DFT (r2SCAN) run on Cs₂ZnOsC₆N₆ (Fm3̄m) finished: density of states effective mass for electrons = 10 m₀, electron effective density of states (Nc) at 300 K = 8.3e+20 cm^-3, CB1–CB2 separation = 0.00 eV, mh* = 1.9 m₀, valence band DOS mass = 9.2 m₀, NV (300 K) = 7.1e+20 cm^-3
r2SCAN+rVV10 run on Cs2AlBSe4 (C2) finished: density of states effective mass for electrons = 1.7 m₀, electron effective density of states (Nc) at 300 K = 5.7e+19 cm^-3, CB1–CB2 separation = 0.58 eV, mh* = 1.7 m₀, valence band DOS mass = 3.3 m₀, NV (300 K) = 1.5e+20 cm^-3
DFT (r2SCAN) run on BiYbO₄ (P2/c) finished: density of states effective mass for electrons = 0.33 m₀, electron effective density of states (Nc) at 300 K = 4.7e+18 cm^-3, energy of the next same-spin conduction band above the lowest conduction band = 0.21 eV, mh* = 4.9 m₀, valence band DOS mass = 7.8 m₀, NV (300 K) = 5.5e+20 cm^-3
DFT (r2SCAN) run on Pd₃Na₂S₄ (Fddd) finished: density of states effective mass for electrons = 1.2 m₀, electron effective density of states (Nc) at 300 K = 3.5e+19 cm^-3, CB1–CB2 separation = 0.26 eV, mh* = 2.2 m₀, valence band DOS mass = 3.1 m₀, NV (300 K) = 1.4e+20 cm^-3